Calculated properties

Pt<sub>12</sub>CuSn<sub>3</sub> (#123) | r2SCAN meta-GGA | colour CIELAB (L*) 83 | colour CIELAB (a*) -1 | colour CIELAB (b*) 1 | colour CIELAB (C*) 1
Zr<sub>6</sub>NiIr<sub>5</sub> (#71) | r2SCAN meta-GGA | colour CIELAB (L*) 73 | colour CIELAB (a*) 4 | colour CIELAB (b*) 3 | colour CIELAB (C*) 5
YAg<sub>6</sub>Al<sub>2</sub> (#123) | r2SCAN meta-GGA | colour CIELAB (L*) 87 | colour CIELAB (a*) 0.00 | colour CIELAB (b*) 12 | colour CIELAB (C*) 12
Y<sub>3</sub>IrGa<sub>3</sub>Si<sub>2</sub> (#189) | r2SCAN meta-GGA | colour CIELAB (L*) 75 | colour CIELAB (a*) 5 | colour CIELAB (b*) -3 | colour CIELAB (C*) 5